Computed values

[r2SCAN] Sr2Au3Zn2 (space group No. 63): E_above_hull = 2 meV atom⁻¹, E_coh = 3.04 eV atom⁻¹, density of states at the Fermi level = 0.39 per eV per atom, band value of the electronic specific heat coefficient = 6.37 mJ/(mol K²), volumetric mass density = 9.19 g/cm³, ΔEf with SOC = -0.647 eV atom⁻¹
[r2SCAN] Sr2MgAu3Ga4 (space group No. 115): E_above_hull = 58 meV atom⁻¹, E_coh = 3.28 eV atom⁻¹, density of states at the Fermi level = 0.47 per eV per atom, band value of the electronic specific heat coefficient = 11.0 mJ/(mol K²), volumetric mass density = 8.19 g/cm³, ΔEf with SOC = -0.602 eV atom⁻¹
[r2SCAN] GaTi4Se8 (space group R-3m): E_above_hull = 41 meV atom⁻¹, E_coh = 4.41 eV atom⁻¹, density of states at the Fermi level = 0.38 per eV per atom, band value of the electronic specific heat coefficient = 11.6 mJ/(mol K²), volumetric mass density = 4.94 g/cm³
[r2SCAN+rVV10] Cs2PaI8 (space group C2/m): E_above_hull = 103 meV atom⁻¹, E_coh = 2.98 eV atom⁻¹, density of states at the Fermi level = 0.20 per eV per atom, band value of the electronic specific heat coefficient = 5.2 mJ/(mol K²), volumetric mass density = 4.17 g/cm³, ΔEf with SOC = -1.157 eV atom⁻¹
[r2SCAN+rVV10] K3Pb2ZrS6 (space group No. 12): E_above_hull = 5 meV atom⁻¹, E_coh = 4.06 eV atom⁻¹, density of states at the Fermi level = 0.39 per eV per atom, band value of the electronic specific heat coefficient = 11.2 mJ/(mol K²), volumetric mass density = 4.36 g/cm³, ΔEf with SOC = -1.239 eV atom⁻¹
[r2SCAN] Mg2Ga6Al (space group No. 38): E_above_hull = 145 meV atom⁻¹, E_coh = 2.63 eV atom⁻¹, density of states at the Fermi level = 0.32 per eV per atom, band value of the electronic specific heat coefficient = 6.93 mJ/(mol K²), volumetric mass density = 5.00 g/cm³
[r2SCAN] Ti2AuAl2 (space group No. 127): E_above_hull = 75 meV atom⁻¹, E_coh = 4.44 eV atom⁻¹, density of states at the Fermi level = 0.34 per eV per atom, band value of the electronic specific heat coefficient = 3.95 mJ/(mol K²), volumetric mass density = 6.93 g/cm³, ΔEf with SOC = -0.462 eV atom⁻¹
[r2SCAN] Sr2PtGe3 (space group No. 69): E_above_hull = 0.0 meV atom⁻¹, E_coh = 4.31 eV atom⁻¹, density of states at the Fermi level = 0.33 per eV per atom, band value of the electronic specific heat coefficient = 4.68 mJ/(mol K²), volumetric mass density = 6.64 g/cm³, ΔEf with SOC = -0.817 eV atom⁻¹
[r2SCAN+rVV10] TaTe3 (space group No. 11): E_above_hull = 1 meV atom⁻¹, E_coh = 4.31 eV atom⁻¹, density of states at the Fermi level = 0.21 per eV per atom, band value of the electronic specific heat coefficient = 2.00 mJ/(mol K²), volumetric mass density = 8.48 g/cm³, ΔEf with SOC = -0.338 eV atom⁻¹
[r2SCAN] Zr4P3S (space group No. 166): E_above_hull = 83 meV atom⁻¹, E_coh = 6.03 eV atom⁻¹, density of states at the Fermi level = 0.42 per eV per atom, band value of the electronic specific heat coefficient = 8.00 mJ/(mol K²), volumetric mass density = 5.48 g/cm³
[r2SCAN] Sc4MnGa3 (space group No. 166): E_above_hull = 78 meV atom⁻¹, E_coh = 3.99 eV atom⁻¹, density of states at the Fermi level = 0.70 per eV per atom, band value of the electronic specific heat coefficient = 13.12 mJ/(mol K²), volumetric mass density = 4.88 g/cm³
[r2SCAN] Sr2Zn5Ge (space group No. 63): E_above_hull = 69 meV atom⁻¹, E_coh = 2.18 eV atom⁻¹, density of states at the Fermi level = 0.58 per eV per atom, band value of the electronic specific heat coefficient = 10.88 mJ/(mol K²), volumetric mass density = 5.63 g/cm³
[r2SCAN] HfTiRuRh (space group No. 216): E_above_hull = 97 meV atom⁻¹, E_coh = 6.49 eV atom⁻¹, density of states at the Fermi level = 0.85 per eV per atom, band value of the electronic specific heat coefficient = 8.00 mJ/(mol K²), volumetric mass density = 11.29 g/cm³, ΔEf with SOC = -0.800 eV atom⁻¹
[r2SCAN] La3MnCo8 (space group No. 160): E_above_hull = 147 meV atom⁻¹, E_coh = 4.33 eV atom⁻¹, density of states at the Fermi level = 0.77 per eV per atom, band value of the electronic specific heat coefficient = 21.6 mJ/(mol K²), volumetric mass density = 8.22 g/cm³
[r2SCAN] CaNi5Ge2 (space group No. 71): E_above_hull = 58 meV atom⁻¹, E_coh = 4.45 eV atom⁻¹, density of states at the Fermi level = 0.53 per eV per atom, band value of the electronic specific heat coefficient = 10.00 mJ/(mol K²), volumetric mass density = 7.16 g/cm³
[r2SCAN] Zn2Ga5Al2 (space group No. 2): E_above_hull = 101 meV atom⁻¹, E_coh = 2.60 eV atom⁻¹, density of states at the Fermi level = 0.34 per eV per atom, band value of the electronic specific heat coefficient = 7.20 mJ/(mol K²), volumetric mass density = 5.64 g/cm³
[r2SCAN+rVV10] In4Bi3 (space group No. 148): E_above_hull = 63 meV atom⁻¹, E_coh = 2.57 eV atom⁻¹, density of states at the Fermi level = 0.44 per eV per atom, band value of the electronic specific heat coefficient = 7.21 mJ/(mol K²), volumetric mass density = 8.71 g/cm³, ΔEf with SOC = 0.027 eV atom⁻¹
[r2SCAN] Sc3Co8Ga (space group No. 160): E_above_hull = 29 meV atom⁻¹, E_coh = 4.64 eV atom⁻¹, density of states at the Fermi level = 1.00 per eV per atom, band value of the electronic specific heat coefficient = 28.2 mJ/(mol K²), volumetric mass density = 6.99 g/cm³
[r2SCAN] TaNb8 (space group No. 139): E_above_hull = 1 meV atom⁻¹, E_coh = 6.60 eV atom⁻¹, density of states at the Fermi level = 1.38 per eV per atom, band value of the electronic specific heat coefficient = 29.34 mJ/(mol K²), volumetric mass density = 9.45 g/cm³, ΔEf with SOC = -0.001 eV atom⁻¹
[r2SCAN] CuAgAu6 (space group No. 123): E_above_hull = 9 meV atom⁻¹, E_coh = 3.45 eV atom⁻¹, density of states at the Fermi level = 0.28 per eV per atom, band value of the electronic specific heat coefficient = 5.28 mJ/(mol K²), volumetric mass density = 16.75 g/cm³, ΔEf with SOC = -0.043 eV atom⁻¹
[r2SCAN] Sr2Cu5Zn5 (space group Pmmm): E_above_hull = 28 meV atom⁻¹, E_coh = 2.69 eV atom⁻¹, density of states at the Fermi level = 0.39 per eV per atom, band value of the electronic specific heat coefficient = 11.2 mJ/(mol K²), volumetric mass density = 6.70 g/cm³
[r2SCAN] LaIn3 (space group No. 221): E_above_hull = 10 meV atom⁻¹, E_coh = 3.37 eV atom⁻¹, density of states at the Fermi level = 0.58 per eV per atom, band value of the electronic specific heat coefficient = 5.44 mJ/(mol K²), volumetric mass density = 7.41 g/cm³ [expt.: Sommerfeld coefficient = 6.28 mJ/(mol K²) (AuCu3 type)]
[r2SCAN] YGeS (space group No. 129): E_above_hull = 66 meV atom⁻¹, E_coh = 5.17 eV atom⁻¹, density of states at the Fermi level = 0.30 per eV per atom, band value of the electronic specific heat coefficient = 2.13 mJ/(mol K²), volumetric mass density = 5.12 g/cm³
[r2SCAN] Y3Pt2Ga9 (space group No. 71): E_above_hull = 11 meV atom⁻¹, E_coh = 4.28 eV atom⁻¹, density of states at the Fermi level = 0.28 per eV per atom, band value of the electronic specific heat coefficient = 9.1 mJ/(mol K²), volumetric mass density = 8.33 g/cm³, ΔEf with SOC = -0.757 eV atom⁻¹